Simulation summary

Formula  Space group  Theory  Remark  Result
wurtzite CdO  P6_3mc  HSE06 + SOC  -  intrinsic Seebeck coefficient at 600 K -741 μV K⁻¹; intrinsic Seebeck coefficient at 900 K -488 μV K⁻¹
tetragonal Hf2 Pd1 Ru1 Sb2  I-42d  r2SCAN + SOC  The undoped crystal's own electrons and holes change the coefficient by 10 μV/K or more up to 10¹⁸ per cm³ at 900 K, and the second set's often at heavier doping and lower temperature too. Those values hang on the gap, and on giving electrons and holes the same relaxation time. HSE06 gives these bands a gap of 1.12 eV  intrinsic Seebeck coefficient at 600 K 156 μV K⁻¹; intrinsic Seebeck coefficient at 900 K 93 μV K⁻¹
Cu2ZnSnS4  P-42m  HSE06 + SOC  -  intrinsic Seebeck coefficient at 600 K -385 μV K⁻¹; intrinsic Seebeck coefficient at 900 K -254 μV K⁻¹
orthorhombic Pt1 Se1 Sn1  Pca2_1  HSE06 + SOC  -  intrinsic Seebeck coefficient at 600 K -196 μV K⁻¹; intrinsic Seebeck coefficient at 900 K -120 μV K⁻¹
Mg2HgSe3  Cc  r2SCAN + SOC  -  intrinsic Seebeck coefficient at 900 K -713 μV K⁻¹
tetragonal ordered Cu2Cd0.5Zn0.5SnS4  P-42m  HSE06 + SOC  -  intrinsic Seebeck coefficient at 600 K -576 μV K⁻¹; intrinsic Seebeck coefficient at 900 K -365 μV K⁻¹
tetragonal Cu3 Nb1 O4  I-42m  r2SCAN + SOC  The undoped crystal's own electrons and holes change the coefficient by 10 μV/K or more up to 10²¹ per cm³ at 300 K, up to 10²¹ at 600 K and up to 10²¹ at 900 K, and the second set's often at heavier doping and lower temperature too. Those values, of which some even have their sign reversed, hang on the overlap, and on giving electrons and holes the same relaxation time. r2SCAN can close a real gap. HSE06 gives these bands a gap of 1.35 eV  intrinsic Seebeck coefficient along the a axis at 300 K -59 μV K⁻¹; intrinsic Seebeck coefficient along the a axis at 600 K -82 μV K⁻¹; intrinsic Seebeck coefficient along the a axis at 900 K -92 μV K⁻¹; intrinsic Seebeck coefficient along the c axis at 300 K -11 μV K⁻¹; intrinsic Seebeck coefficient along the c axis at 600 K -54 μV K⁻¹; intrinsic Seebeck coefficient along the c axis at 900 K -74 μV K⁻¹
PtTi3S8  R-3m  r2SCAN + SOC  The undoped crystal's own electrons and holes change the coefficient by 10 μV/K or more up to 10¹⁹ per cm³ at 600 K and up to 10²⁰ at 900 K, and the second set's often at heavier doping and lower temperature too. Those values hang on the gap, and on giving electrons and holes the same relaxation time. r2SCAN usually makes a gap too narrow. HSE06 gives these bands a gap of 0.74 eV  intrinsic Seebeck coefficient along the a axis at 300 K 158 μV K⁻¹; intrinsic Seebeck coefficient along the a axis at 600 K 104 μV K⁻¹; intrinsic Seebeck coefficient along the a axis at 900 K 74 μV K⁻¹; intrinsic Seebeck coefficient along the c axis at 300 K -290 μV K⁻¹; intrinsic Seebeck coefficient along the c axis at 600 K -260 μV K⁻¹; intrinsic Seebeck coefficient along the c axis at 900 K -170 μV K⁻¹
SrP3  C2/m  r2SCAN + SOC  The undoped crystal's own electrons and holes change the coefficient by 10 μV/K or more up to 10¹⁹ per cm³ at 300 K, up to 10²⁰ at 600 K and up to 10²⁰ at 900 K, and the second set's often at heavier doping and lower temperature too. Those values hang on the gap, and on giving electrons and holes the same relaxation time. r2SCAN can close a real gap. HSE06 gives these bands a gap of 0.31 eV  intrinsic Seebeck coefficient at 300 K 36 μV K⁻¹; intrinsic Seebeck coefficient at 600 K 28 μV K⁻¹; intrinsic Seebeck coefficient at 900 K 6 μV K⁻¹
Ba2Pd(PO4)2  C2/m  r2SCAN + SOC  The holes are so heavy that they may hop rather than move in bands, which the calculation assumes  intrinsic Seebeck coefficient at 900 K -468 μV K⁻¹
Sr6Te3SeS2  C2/m  r2SCAN + SOC  -  intrinsic Seebeck coefficient along the direction of highest electrical conductivity at 900 K -317 μV K⁻¹; S (undoped, second-best conducting axis, 900 K) -298 μV K⁻¹; undoped Seebeck coefficient along the third-best conducting direction at 900 K -797 μV K⁻¹
monoclinic In3 La1 Te6 Y2  C2/m  HSE06 + SOC  -  undoped Seebeck coefficient along the third-best conducting direction at 300 K 152 μV K⁻¹; undoped Seebeck coefficient along the third-best conducting direction at 600 K 44 μV K⁻¹; undoped Seebeck coefficient along the third-best conducting direction at 900 K 16 μV K⁻¹
orthorhombic Mg6 Si1 Sn2  Immm  r2SCAN + SOC  The undoped crystal's own electrons and holes change the coefficient by 10 μV/K or more up to 10¹⁸ per cm³ at 300 K, up to 10¹⁹ at 600 K and up to 10²⁰ at 900 K, and the second set's often at heavier doping and lower temperature too. Those values, of which some even have their sign reversed, hang on the gap, and on giving electrons and holes the same relaxation time. r2SCAN usually makes a gap too narrow. HSE06 gives these bands a gap of 0.26 eV  intrinsic Seebeck coefficient along the c axis at 300 K -219 μV K⁻¹; intrinsic Seebeck coefficient along the c axis at 600 K -187 μV K⁻¹; intrinsic Seebeck coefficient along the c axis at 900 K -148 μV K⁻¹
monoclinic Cu3 K1 Se2  C2/m  r2SCAN + SOC  The undoped crystal's own electrons and holes change the coefficient by 10 μV/K or more up to 10¹⁹ per cm³ at 600 K and up to 10²⁰ at 900 K, and the second set's often at heavier doping and lower temperature too. Those values, of which some even have their sign reversed, hang on the gap, and on giving electrons and holes the same relaxation time. r2SCAN usually makes a gap too narrow. HSE06 gives these bands a gap of 1.02 eV  undoped Seebeck coefficient along the third-best conducting direction at 300 K -560 μV K⁻¹; undoped Seebeck coefficient along the third-best conducting direction at 600 K -263 μV K⁻¹; undoped Seebeck coefficient along the third-best conducting direction at 900 K -168 μV K⁻¹